When Pb4SeS3 (Pm-3m) is calculated with WC (remark: doubtful: it includes the strain energy of another functional's geometry), the mixing enthalpy with respect to Fm3̄m PbSe and Fm3̄m PbS is 10.34 meV atom⁻¹.